Simulation summary

r2SCAN+rVV10 run on TlGeAsTe3 (space group P21/m) finished: average Bader charge of Tl = 0.45 e, average Bader charge of Ge = 0.29 e, average Bader charge of As = 0.25 e, average Bader charge of Te = -0.33 e
r2SCAN meta-GGA run on Cu3Au6Ga2 (space group P-1, triclinic) finished: average Bader charge of Cu = 0.27 e, average Bader charge of Au = -0.35 e, average Bader charge of Ga = 0.64 e
r2SCAN meta-GGA run on Ag8TeCl6 (space group R-3, rhombohedral) finished: average Bader charge of Ag = 0.50 e, average Bader charge of Te = -0.33 e, average Bader charge of Cl = -0.61 e
r2SCAN+rVV10 run on BaNiIn (space group P21/m, monoclinic) finished: average Bader charge of Ba = 1.02 e, average Bader charge of Ni = -0.59 e, average Bader charge of In = -0.44 e
r2SCAN meta-GGA run on Pr3Ni4Ge4 (space group Immm) finished: average Bader charge of Pr = 1.54 e, average Bader charge of Ni = -0.60 e, average Bader charge of Ge = -0.56 e
r2SCAN meta-GGA run on Sr6MgIn5 (space group Immm, orthorhombic) finished: average Bader charge of Sr = 1.26 e, average Bader charge of Mg = -0.43 e, average Bader charge of In = -1.42 e
r2SCAN meta-GGA run on La2Cu4AlGe3 (space group P-4m2) finished: average Bader charge of La = 1.52 e, average Bader charge of Cu = -0.56 e, average Bader charge of Al = 1.11 e, average Bader charge of Ge = -0.64 e
r2SCAN meta-GGA run on LaBiO3 (space group P21/c, monoclinic) finished: average Bader charge of La = 2.11 e, average Bader charge of Bi = 1.85 e, average Bader charge of O = -1.32 e
r2SCAN meta-GGA run on InNbO3 (space group R-3, rhombohedral) finished: average Bader charge of In = 0.84 e, average Bader charge of Nb = 2.81 e, average Bader charge of O = -1.22 e
r2SCAN meta-GGA run on LiLa2ScS5 (space group Cmc21, orthorhombic) finished: average Bader charge of Li = 0.87 e, average Bader charge of La = 1.93 e, average Bader charge of Sc = 1.86 e, average Bader charge of S = -1.32 e
r2SCAN meta-GGA run on Zr2Co2Ga (space group Immm, orthorhombic) finished: average Bader charge of Zr = 1.41 e, average Bader charge of Co = -1.13 e, average Bader charge of Ga = -0.56 e
r2SCAN+rVV10 run on C6H6Br2 (space group P3221, trigonal) finished: average Bader charge of C = -0.05 e, average Bader charge of H = 0.07 e, average Bader charge of Br = -0.06 e
r2SCAN meta-GGA run on Ag2InF6 (space group P42/mnm, tetragonal) finished: average Bader charge of Ag = 1.09 e, average Bader charge of In = 2.19 e, average Bader charge of F = -0.73 e
r2SCAN meta-GGA run on GaBF4 (space group Pnma) finished: average Bader charge of Ga = 0.95 e, average Bader charge of B = 2.52 e, average Bader charge of F = -0.87 e
r2SCAN meta-GGA run on K2OsCdH6 (space group P-3m1, trigonal) finished: average Bader charge of K = 0.82 e, average Bader charge of Os = 0.15 e, average Bader charge of Cd = 0.60 e, average Bader charge of H = -0.40 e
r2SCAN meta-GGA run on Sr2Rh4GeAs3 (space group P-4m2, tetragonal) finished: average Bader charge of Sr = 1.39 e, average Bader charge of Rh = -0.51 e, average Bader charge of Ge = 0.17 e, average Bader charge of As = -0.31 e